In5NSb4 [R3m] | PBE | unit cell volume (hexagonal axes, Z = 3) 969.7 Å³